DFT results

Tm6Co2Ga [Immm] / r²SCAN / conventional cell volume (Z = 4) 815.4 Å³ / volume per atom 22.65 Å³
CsTl₂NbTe₄ [I4̄2m, no. 121] / GGA-PBEsol / unit-cell volume (16 atoms) 601.3 Å³ / volume per atom 37.58 Å³
Y₄Zr [I4/m, no. 87] / r2SCAN+D3(BJ)+SOC / unit cell volume 299.0 Å³ / number of formula units Z 2
Na₂AgNiF₆ [P2₁/c, no. 14] / PBE+U / volume of the unit cell (20 atoms) 264.8 Å³
CoPdNi₄ [P2/m, no. 10] / r²SCAN / conventional cell volume 68.58 Å³ / number of atoms in the cell 6 / volume per atom 11.43 Å³
Tl₃Bi₂Cl₆F₃ [P321, no. 150] / r2SCAN+rVV10 / unit cell volume (Z = 1) 365.7 Å³
Sr5Se4Te [I4/m] / GGA-PBEsol / volume of the unit cell (20 atoms) 623.0 Å³ / volume per atom 31.15 Å³
Mn₃OF₅ [Cmmm, no. 65] / r2SCAN+U / unit cell volume (Z = 4) 445.7 Å³ / volume per atom 12.38 Å³
Rb₂NaNbSe₄ [I4̄2m, no. 121] / r²SCAN / unit cell volume 516.2 Å³ / number of formula units Z 2
Ba₂AuN [R3m, no. 160] / GGA-PBEsol / unit cell volume (hexagonal axes, 12 atoms) 320.1 Å³
Sr₂Mg₁₂Au₇ [P6̄, no. 174] / r²SCAN / unit cell volume (21 atoms) 453.6 Å³
Nb₂Ru₄Zn₃ [P3̄m1, no. 164] / r²SCAN / unit-cell volume 130.3 Å³ / number of formula units Z 1 / volume per atom 14.48 Å³
InBiF₄ [Cmmm, no. 65] / RPBE / volume of the conventional unit cell 270.1 Å³ / number of atoms in the cell 12
Cs₂Se₅ [P2₁2₁2₁, no. 19] / PET-OMat-S (machine-learned potential) / unit cell volume (Z = 4) 1142 Å³ / volume per atom 40.80 Å³
dolomite calcium magnesium dicarbonate / PBE0 / unit-cell volume (hexagonal axes) 321.9 Å³ / number of formula units Z 3
CaGe [Cmcm, no. 63] / PBEsol+D3 / unit cell volume 188.5 Å³ / number of atoms in the cell 8